DFT results

formula & symmetry & method & result \\
\hline
NbMo2 & Fmmm & PBEsol+DMFT & γ 4.050 mJ/(mol K²) \\
Ba$_{3}$BiO & Pm-3m, #221 & PET-OMAD-S (machine-learned potential) & lowest ω$_{opt}$(Γ) (< 0 if imaginary) 59.36 1/cm; average linear thermal expansion coefficient at 300 K 19.73 ppm/K; Grüneisen parameter at 300 K 1.767; molar heat capacity at constant pressure and 300 K 124.90 J/(mol K); 298.15 K entropy 240.80 J/(mol K) \\
Li$_{2}$CdCoN$_{2}$ & Cm, #8 & PBEsol+DMFT & γ 11.502 mJ/(mol K²) \\
NaCN2H & Pbcm & r2SCAN meta-GGA & vibrational entropy S$_{vib}$ at T = 50 K 6.5 J/(mol K); vibrational entropy S$_{vib}$ at T = 100 K 26.5 J/(mol K); vibrational entropy S$_{vib}$ at T = 200 K 64.0 J/(mol K); vibrational entropy S$_{vib}$ at T = 298 K 93.0 J/(mol K); vibrational entropy S$_{vib}$ at T = 600 K 155.0 J/(mol K); vibrational entropy S$_{vib}$ at T = 1000 K 207.5 J/(mol K) \\